Computed values

r²SCAN+rVV10 gives a Fm-3m SrSe(100)/P21/c LaVO4(001) junction an ideal work of separation (W_sep) of 0.530 J m-2, a shortest distance across the interface of 2.52 angstrom and a dipole potential step across the interface of -0.315 eV. r²SCAN+rVV10 predicts that a P-3m1 MgCl2(0001)/R-3c TeO3(0001) junction has an ideal work of separation (W_sep) of 0.192 J m-2, a shortest distance across the interface of 2.93 angstrom and a dipole potential step across the interface of -0.250 eV. HSE06 hybrid DFT gives triclinic Cl6CuHgNa2 in No. 1 a size of the largest magnetic moment inside any copper atomic sphere of 0.65 μ_B. r2SCAN meta-GGA predicts that Pd3Pt3In in P63/m has a net magnetization of 0.090 T and an electron spin polarisation at εF of -36 %. G0W0+BSE predicts that rhombohedral BiAlO3 in R3c has a refractive index n at 589 nm with electron-hole interaction of 2.518. r2SCAN meta-GGA predicts that orthorhombic Ca3Ga4Zn4 in No. 71 has a CIE L* of 82, a CIELAB a* (+ red, − green) of 0.00, a b* (CIELAB color) of 20 and a CIELAB chroma of 20. r2SCAN meta-GGA predicts that Bi4(BO3)4(O2) in P-1 has an average Bader charge of Bi of 2.06 e, an average Bader charge of B of 2.41 e and an average Bader charge of O of -1.28 e. r²SCAN+U predicts that monoclinic B2CrO4 in No. 15 (remark: elastically unstable) has a C44 of 105 GPa, a C55 of 111 GPa, a C66 of -68.0 GPa, a C15 of -62.0 GPa, a C25 of 1.6 GPa and a C35 of -52.1 GPa. r2SCAN meta-GGA gives monoclinic O6OsYb2Zn in No. 12 a ρ × λ (worst axis) of 397 ×10⁻¹⁶ Ω m². PBEsol+DMFT at 600 K with a fixed double counting, paramagnetic gives cubic Fe11Si5 in No. 221 a DMFT bandgap Eg in the PM phase of 0.0 eV, a maximum root-mean-square z component of the instantaneous local moment in DMFT of 2.63 μ_B and a DMFT long-time local moment along one axis in the paramagnetic state, maximum over sites of 2.37 μ_B. r²SCAN+rVV10 predicts that monoclinic K2NpPaS4 in No. 10 has a computed fundamental gap including spin–orbit effects of 0.00 eV. BLYP predicts that a two-dimensional structure of Br2Cd (remark: without LO-TO splitting) has a top zone-centre optical mode of 161 cm^-1. r²SCAN+rVV10 gives monoclinic As2La4SeSn in No. 10 (remark: metallic, and in good metals electrons carry most of the heat) a bulk/shear modulus ratio of 1.77, a longitudinal wave speed cL of 4.30 km/s, a S-wave velocity VS of 2.44 km/s, a mean sound velocity vm of 2.71 km/s, a Debye temperature TD of 258 K and a minimum lattice thermal conductivity of 0.52 W/m-K. r2SCAN meta-GGA predicts that monoclinic Ag2Na2S4U in No. 12 has a shortest Ag–S bond length of 2.49 angstrom, a shortest U–S bond length of 2.73 angstrom and a shortest Na–S bond length of 2.86 angstrom. r2SCAN meta-GGA predicts that CaCu2O4 in Pmna has a phonon free energy Fph(50 K) of 69 meV per atom, a phonon free energy Fph(100 K) of 68 meV per atom, a phonon free energy Fph(200 K) of 59 meV per atom, a phonon free energy Fph(298 K) of 44 meV per atom, a phonon free energy Fph(600 K) of -39 meV per atom and a phonon free energy Fph(1000 K) of -204 meV per atom. r2SCAN meta-GGA gives ZrCoCuAl in F-43m a maximum spin moment within an atomic sphere of 1.46 μ_B. r²SCAN + spin-orbit coupling predicts that hole-type charge carriers in orthorhombic B2CsO6Ta in No. 31 has a thermopower S with 1e+18 carriers/cm³ at 300 K of 736 uV/K, a thermopower S with 1e+19 carriers/cm³ at 300 K of 538 uV/K, a thermopower S with 1e+20 carriers/cm³ at 300 K of 341 uV/K and a thermopower S with 1e+21 carriers/cm³ at 300 K of 150 uV/K. r²SCAN with HSE06 band edges gives the K vacancy in trigonal K2O3Te in No. 147 (on the 1b lattice site at 0, 0, 0.5) (remark: further charges may be stable) an unpaired-spin count for q = 0 of 1 and an unpaired-spin count for q = -1 of 0.00. r²SCAN+rVV10 predicts that monoclinic ClCs6Ho21Te34 in No. 12 (remark: 4f levels left out) has a computed band gap Eg of 1.01 eV. r2SCAN meta-GGA predicts that rhombohedral MgY4 in No. 166 has a ρ × λ (worst axis) of 77.4 ×10⁻¹⁶ Ω m² and a charge-current spin polarization Pj of 8 %. r²SCAN+rVV10 gives P4/mmm TaRu(110) on R-3m LaCuO2(01-12) a shortest distance across the interface of 1.85 angstrom and a dipole potential step across the interface of 1.82 eV. HSE06 hybrid DFT predicts that neutral B at an interstitial site in rhombohedral TaW7 in No. 166 (simulation box of 32 atoms) has a mean density of states in a window of roughly ±0.4 eV centred on EF of 0.301 states/eV per atom. the Bethe-Salpeter equation (on r²SCAN's bands) predicts that Rb3CuO2F2 in Cmcm has a S1 exciton binding energy (BSE) of 2.363 eV, an energy of the lowest singlet exciton relative to the lowest triplet of 615.5 meV, a lowest bright exciton oscillator strength for optimally polarised light of 11.9 per nm³, a total oscillator strength f_tot of the first bright exciton of 3.98 per nm³, a splitting between the lowest singlet and the first non-dark singlet of 688 meV and an energy separation from S1 to the first bright excitonic state of 1447 meV. r²SCAN+rVV10 predicts that a P-3m1 SrMg2As2(0001)/Pnma GeSe(100) junction has an ideal work of separation (W_sep) of 0.62 J m-2, a shortest distance across the interface of 2.71 angstrom and a dipole potential step across the interface of -0.74 eV.